Q: What does HSE06 give for Na<sub>i</sub> diffusion in zinc blende boron arsenide (q=+1)?
A: The migration barrier (in all three dimensions) is 1.99 eV.

Q: What does r2SCAN give for TlCrS<sub>2</sub> (P2<sub>1</sub>/m)?
A: The field gradient Vzz (Tl) is -14.6 ×10²¹ V/m², the field gradient's asymmetry (Tl) is 0.08, the field gradient Vzz (Cr) is 0.87 ×10²¹ V/m², the field gradient's asymmetry (Cr) is 0.28, the quadrupole coupling size (Cr) is 3.14 MHz and the highest NQR line (Cr) is 1.59 MHz.

Q: What does r2SCAN shifted to the HSE06 gap give for lanthanum pentaphosphate (P1)?
A: The refractive index at long wavelengths is 1.57, the electronic permittivity is 2.47, the refractive index at 589 nm is 1.58, the birefringence at long wavelengths is 0.018, the birefringence at 589 nm is 0.019 and the Abbe number is 81.

Task: estimate the PBEsol result for neutral F in an interstitial position in SrPtWO<sub>6</sub> (P312) (27-atom supercell, referenced to the pure elements).
Answer: formation energy -0.85 eV

Task: estimate the SOGGA11 result for YTaN<sub>2</sub> (R-3m).
Answer: density of states within about 0.4 eV of the Fermi level 0.325 states/eV per atom

Q: What does r2SCAN give for Fe2Co2Pt3 (Cmmm)?
A: The field gradient Vzz (Fe) is 2.87 ×10²¹ V/m², the field gradient's asymmetry (Fe) is 0.07, the field gradient Vzz (Co) is 5.68 ×10²¹ V/m², the field gradient's asymmetry (Co) is 0.20, the quadrupole coupling size (Co) is 57.6 MHz and the highest NQR line (Co) is 12.3 MHz.

Task: estimate the r2SCAN+rVV10 result for In<sub>4</sub>SbSe<sub>3</sub> (I4/mmm).
Answer: formation energy -0.48 eV per atom

Task: estimate the PBEsol result for ferroelectric lithium niobate (R3c).
Answer: formation energy -2.68 eV per atom
Experimentally, LiNbO3 (R3c) has a formation enthalpy of -1365.2 kJ/mol (hexagonal, 298 K).